Calculated properties

Nb₂Mn₄Al₃C₃ [Cmcm] was studied in r²SCAN, where its unit cell volume equals 576.0 Å³ and its number of formula units Z equals 4.

Within PBEsol, AuAgAl₄ [Cccm] is found to have a unit cell volume (24 atoms) of 412.4 Å³.

YAgNiB₂C [I4̄m2] was studied in N12, where its unit cell volume equals 142.9 Å³ and its number of atoms in the cell equals 12.

Sr₃CoFe₂O₆ [P4/mmm] was studied in PBEsol, where its unit cell volume equals 152.4 Å³, its number of formula units Z equals 1 and its volume per atom equals 12.70 Å³.

Fe₃Sn [Fm3̄m] was studied in MACE-MPA-0 (machine-learned potential), where its unit cell volume (16 atoms) equals 218.5 Å³.

Within PBEsol, K2Nb3Se6 [P63/mcm] is found to have a unit cell volume of 521.6 Å³ and a number of atoms in the cell of 22.

InHf₃S₆ [Cm] was studied in r2SCAN+rVV10, where its unit cell volume (20 atoms) equals 508.6 Å³.

NiTi₅N₃ [P4/mmm] was studied in r²SCAN, where its unit cell volume equals 102.1 Å³ and its number of atoms in the cell equals 9.

YScTa₂O₈ [P2] was studied in MACE-MPA-0 (machine-learned potential), where its unit cell volume equals 151.2 Å³ and its number of formula units Z equals 1.

Ti₂Ge [P4/nmm] was studied in MACE-MPA-0 (machine-learned potential), where its unit cell volume equals 96.29 Å³, its number of atoms in the cell equals 6 and its volume per atom equals 16.05 Å³.

Ni₂PdCl₆ [P2₁/m] was studied in PBE, where its unit cell volume (18 atoms) equals 444.4 Å³.

ZnPb4 [Ccce] was studied in PET-OMAD-S (machine-learned potential), where its unit cell volume (20 atoms) equals 562.9 Å³ and its volume per atom equals 28.14 Å³.

Ti [Fm3̄m] was studied in PET-OMAD-S (machine-learned potential), where its unit cell volume (4 atoms) equals 66.66 Å³ and its volume per atom equals 16.67 Å³.

Within r2SCAN+rVV10, HgGeF₆ [R3̄] is found to have a unit cell volume (hexagonal axes, Z = 3) of 308.6 Å³.

Within r²SCAN, La₂PtPdP₂ [P6̄m2] is found to have a unit cell volume of 127.0 Å³, a number of atoms in the cell of 6 and a volume per atom of 21.17 Å³.

Within r²SCAN, KFe₆Co₆Ge₆ [P6̄] is found to have a unit cell volume (Z = 1) of 284.4 Å³.

Within r²SCAN, TiNbB₂ [Amm2] is found to have a unit cell volume (Z = 2) of 87.95 Å³.

Within r2SCAN+rVV10, EuSO₃ [P2₁/m] is found to have a unit cell volume (10 atoms) of 136.1 Å³.

Within r²SCAN, Pb₂VO₄ [I4/mmm] is found to have a unit cell volume of 189.3 Å³ and a number of atoms in the cell of 14.

Within optB86b-vdW, Ni₃PdIn₂ [P6̄m2] is found to have a unit cell volume of 97.29 Å³ and a number of atoms in the cell of 6.

Within SevenNet-l3i5 (machine-learned potential), SrHg [Pm3̄m] is found to have a unit cell volume of 65.09 Å³ and a number of formula units Z of 1.

Within r²SCAN, V₁₁Pt [Immm] is found to have a unit cell volume of 319.2 Å³ and a number of atoms in the cell of 24.

TiGeO₄ [Cmmm] was studied in optB88-vdW, where its unit cell volume equals 123.2 Å³ and its number of formula units Z equals 2.

Within r²SCAN, Ca₃Pt [Pnma] is found to have a unit cell volume (16 atoms) of 485.8 Å³ and a volume per atom of 30.36 Å³.

Within MACE-MPA-0 (machine-learned potential), LiZn₂SbSe₄ [I4̄2m] is found to have a unit cell volume (Z = 2) of 428.4 Å³ and a volume per atom of 26.77 Å³.

Within rVV10, L21 Rh₂MnSn is found to have a unit cell volume (16 atoms) of 252.8 Å³.

KZn₂Si₂ [I4/mmm] was studied in PBE, where its unit cell volume equals 197.6 Å³, its number of atoms in the cell equals 10 and its volume per atom equals 19.76 Å³.

Within MACE-MPA-0 (machine-learned potential), Ru₃Rh₂Al₅ [P2/m] is found to have a unit cell volume of 135.6 Å³ and a number of atoms in the cell of 10.

BeHgZn₂Te₂Se₂ [P1] was studied in MACE-MPA-0 (machine-learned potential), where its unit cell volume (8 atoms) equals 210.0 Å³ and its volume per atom equals 26.25 Å³.

RhPtCo₃Al₁₀ [Pm] was studied in PET-OMAD-S (machine-learned potential), where its unit cell volume (Z = 1) equals 232.9 Å³.

AlInO₃ [R3c] was studied in LDA, where its unit cell volume (hexagonal axes, 30 atoms) equals 297.1 Å³ and its volume per atom equals 9.903 Å³.

Pb₅Bi₂Te₈ [P3̄m1] was studied in r2SCAN+rVV10, where its unit cell volume (Z = 1) equals 516.0 Å³.